Simulation summary

Within HSE06, Au4K4PbSn (space group C2) is found to have a theoretical bandgap energy of 0.00 eV.
Within HSE06, Ba8CoO32Si8Ti3 (space group P4) is found to have a theoretical bandgap energy of 3.19 eV.